{"compound": "tetragonal Fe1 Ni1 V1 Zn3", "space_group": "I4/mmm", "method": "PBEsol", "remark": "doubtful", "unit cell volume (Z = 4) [Å³]": 295.4}
{"compound": "hexagonal close-packed Os", "method": "PBE", "unit cell volume (2 atoms) [Å³]": 28.54}
{"compound": "Hg3W4Mo2Se12", "space_group": "C2/m", "method": "r2SCAN+rVV10", "cell volume V [Å³]": 913.9, "number of formula units Z": 2}
{"compound": "PaPt4Ge12", "space_group": "Im-3", "method": "r2SCAN", "cell volume V (34 atoms) [Å³]": 635.5, "volume per atom [Å³]": 18.69}
{"compound": "cubic Cu1 Hf1", "space_group": "Pm-3m", "method": "PET-OMat-S (machine-learned potential)", "conventional cell volume [Å³]": 33.81, "number of formula units Z": 1, "volume per atom [Å³]": 16.91}
{"compound": "tetragonal In5 Pd1 Sc1", "space_group": "P4/mmm", "method": "PBEsol", "volume of the conventional unit cell (7 atoms) [Å³]": 152.7}
{"compound": "CrB-type YSi", "method": "PBEsol", "cell volume [Å³]": 168.6, "number of atoms in the cell": 8}
{"compound": "tetragonal Fe1 La2 O6 Ti1", "space_group": "P4/mmm", "method": "PBEsol", "unit-cell volume (Z = 1) [Å³]": 114.2, "volume per atom [Å³]": 11.42}
{"compound": "tetragonal Cu3 Pt1", "space_group": "I4/mmm", "method": "EAM (force field)", "unit cell volume [Å³]": 189.0, "number of formula units Z": 4}
{"compound": "AlB2-type YSi2", "method": "LDA", "unit-cell volume (3 atoms) [Å³]": 54.50}
{"compound": "monoclinic S1 Se3 Te2 Y4", "space_group": "C2", "method": "PBEsol", "unit cell volume (20 atoms) [Å³]": 608.5, "volume per atom [Å³]": 30.42}
{"compound": "SiS2-type BeBr2", "method": "MS2", "volume of the conventional unit cell (12 atoms) [Å³]": 365.0}
{"compound": "monoclinic Al10 As1 B2 P7 Sb4", "space_group": "Cm", "method": "SevenNet-0 (machine-learned potential)", "unit cell volume (Z = 2) [Å³]": 1082}
{"compound": "tetragonal O2 Ru1", "space_group": "P42/mnm", "method": "SevenNet-l3i5 (machine-learned potential)", "unit cell volume (Z = 2) [Å³]": 64.82, "volume per atom [Å³]": 10.80}
{"compound": "hexagonal Y2O2S", "space_group": "P-3m1", "method": "PBEsol", "cell volume V (Z = 1) [Å³]": 80.07, "volume per atom [Å³]": 16.01}
{"compound": "orthorhombic Bi1 Ni1 Se1", "space_group": "Pmn21", "method": "optPBE-vdW", "volume of the conventional unit cell (Z = 2) [Å³]": 129.6, "volume per atom [Å³]": 21.60}
{"compound": "tetragonal F5 Mo1 Na2 O1", "space_group": "I4mm", "method": "PET-OMat-S (machine-learned potential)", "volume of the unit cell (Z = 2) [Å³]": 350.2}
{"compound": "orthorhombic La3 Sb1 Se4 Sr1", "space_group": "Pnma", "method": "r2SCAN", "unit cell volume (36 atoms) [Å³]": 1131}
{"compound": "tetragonal Ag4 La5 Mg4", "space_group": "I4/m", "method": "r2SCAN", "unit cell volume [Å³]": 708.2, "number of formula units Z": 2}
{"compound": "rhombohedral Bi1 Na1 Te2", "space_group": "R3m", "method": "PBEsol", "conventional cell volume (hexagonal axes) [Å³]": 476.6, "number of formula units Z": 3}
{"compound": "monoclinic Be1 S1 Te1 Zn1", "space_group": "Cm", "method": "PBEsol", "unit-cell volume [Å³]": 329.1, "number of formula units Z": 4}
{"compound": "tetragonal Au1 La3 N1", "space_group": "P4/mbm", "method": "r2SCAN+rVV10", "conventional cell volume (Z = 2) [Å³]": 251.4}
{"compound": "GaAlN2", "space_group": "P63mc", "method": "rev-vdW-DF2", "unit-cell volume [Å³]": 85.62, "number of atoms in the cell": 8}
{"compound": "hexagonal Cl3 Cs1 Ti1", "space_group": "P63/mmc", "method": "PBE", "cell volume V (Z = 2) [Å³]": 286.0}